| Crystal | Space group | Functional | Result |
|---|---|---|---|
| BaAlSi | P4/nmm, No. 129 | rev-vdW-DF2 | volume of the unit cell (Z = 2) 155.1 Å³ |
| rock-salt aluminum nitride | - | DFT-PBEsol | unit-cell volume (Z = 4) 66.16 Å³ |
| Ta3Rh3ZnSb2 | Imm2, No. 44 | DFT-HSE06 | cell volume (Z = 2) 335.2 Å³ |
| PtCo3Si4 | R3, No. 146 | GFN1-xTB (tight binding) | unit cell volume (hexagonal axes) 301.8 Å³; number of atoms in the cell 24 |